{"compound": "monoclinic Ba₂LaTaO₆", "space_group": "P2₁/c", "system": "holes", "method": "r2SCAN with spin–orbit coupling", "thermoelectric power (TEP) at 900 K with doping of 1e+18 per cubic centimetre [μV/K]": 878, "thermoelectric power (TEP) at 900 K with doping of 1e+19 per cubic centimetre [μV/K]": 679, "thermoelectric power (TEP) at 900 K with doping of 1e+20 per cubic centimetre [μV/K]": 481, "thermoelectric power (TEP) at 900 K with doping of 1e+21 per cubic centimetre [μV/K]": 285}
{"compound": "orthorhombic SiSe2", "space_group": "Ibam", "method": "HSE06 hybrid DFT", "theoretical smallest direct gap [eV]": 3.57}
{"compound": "triclinic InVO₄", "space_group": "P1̄", "method": "r2SCAN meta-GGA", "magnetic moment per atom [μB/atom]": 0.00}
{"compound": "CaCo2Ga", "space_group": "Pmma", "method": "r2SCAN meta-GGA", "Ca-site Vzz [×10²¹ V/m²]": 1.11, "EFG asymmetry parameter η at the Ca site": 0.97, "Ca quadrupolar coupling constant CQ (absolute value) [MHz]": 1.10, "highest Ca NQR frequency [MHz]": 0.211, "Ga-site Vzz [×10²¹ V/m²]": 5.79, "EFG asymmetry parameter η at the Ga site": 0.32}
{"compound": "KGeAs", "space_group": "R3m", "method": "DFT (PBEsol)", "wavenumber of the lowest-lying optical phonon at the Brillouin zone centre (negative if imaginary) [cm⁻¹]": 91.34}
{"compound": "spinel ZnTi₂O₄", "system": "+2% equibiaxial strain in (111), other strain components zero", "method": "GFN1-xTB (tight binding)", "D(E) averaged from about 0.4 eV below to about 0.4 eV above EF [states/eV per atom]": 1.355, "E_strained − E_unstrained [meV atom⁻¹]": 5.107, "avg. in-plane stress (+ = tension) [GPa]": 3.469}
{"compound": "hexagonal Zr₆ZnSb₂", "space_group": "P6̄2m", "method": "r2SCAN meta-GGA", "D_calc [g/cm3]": 7.20, "decomposition energy ΔEd (compound minus competing phases) [meV atom⁻¹]": -21, "atomisation energy per atom [eV atom⁻¹]": 5.14, "DOS(EF) [per eV per atom]": 0.45}
{"compound": "CuCrSbO6", "space_group": "P42nm", "system": "at 300 K", "method": "r2SCAN+U", "wavenumber below which modes carry 50% of the heat in a polycrystal with 100 nm grains [cm⁻¹]": 117, "wavenumber below which modes carry 90% of the heat in a polycrystal with 100 nm grains [cm⁻¹]": 265}